Simulation summary

* NaLiMnI3Br (space group P1): r2SCAN meta-GGA (remark: another spin order may be lower) total magnetic moment 5.00 μB per formula unit